## YLuH2O2S2 (space group Pm)
HSE results
conventional cell volume (Z = 1): 121.1 Å³

## KRuI3 (space group P6_3/mmc)
r²SCAN+rVV10 results
conventional cell volume: 344.9 Å³
number of formula units Z: 2
volume per atom: 34.49 Å³

## Cd3Se2Te (space group Pmm2)
PET-OMat-S (machine-learned potential) results
conventional cell volume: 383.5 Å³
number of atoms in the cell: 12
volume per atom: 31.96 Å³

## Ag5Si (space group P-62m)
mBEEF results
conventional cell volume (Z = 1): 100.3 Å³

## scandium sesquichloride (Sc2Cl3) (space group P6_322)
r²SCAN results
conventional cell volume (Z = 4): 403.2 Å³

## NaZr2PTe2 (space group R-3m)
MACE-MPA-0 (machine-learned potential) results
conventional cell volume (hexagonal axes, Z = 3): 436.5 Å³

## K2TiO2(O2) (space group C2/c)
HSE results
conventional cell volume: 419.4 Å³
number of atoms in the cell: 28

## stannic oxide (SnO2) (space group C222_1)
SevenNet-0+D3(BJ) (machine-learned potential) results
conventional cell volume (24 atoms): 492.4 Å³